crystal; symmetry; method; result
MgMo2O4 (magnesium molybdenum oxide); Fd-3m, cubic; r2SCAN+U; "cell volume 677.6 Å³; number of formula units Z 8; volume per atom 12.10 Å³"
CoPdPt intermetallic; I4mm, tetragonal; DFT-PBE; conventional cell volume (Z = 2) 84.55 Å³